Crystal & Space group & Functional & Distance from strontium to the furthest atom in its first coordination sphere [Å] \\
\hline
SnSrO$_{3}$ & Imma & r²SCAN & 2.618 \\